Simulation summary

P63mc ZnO(0001)A on P63/mmc MoSe2(0001) was studied in r2SCAN+rVV10 with HSE06 band edges, where its valence band offset E_v(ZnO) − E_v(MoSe2) equals -0.37 eV and its conduction band offset E_c(ZnO) − E_c(MoSe2) equals 0.75 eV.
Within r2SCAN + spin-orbit coupling, TaFeOsGa (F-43m) is found to have a Δ_SO of 0.015 eV, a magnitude of the valence-band spin splitting of 10 meV, a spin-orbit split-off energy of the conduction band of 0.13 eV, a SOC-induced conduction-band spin splitting of 0.00 meV and a conduction-band spin-splitting coefficient α of 0.05 eV Å.